DFT results

compound & symmetry & functional & unit cell volume (Z = 4) [Å³] & volume per atom [Å³] \\
\hline
Li2MnFe2O5 & C2 & r²SCAN & 447.2 & 11.18 \\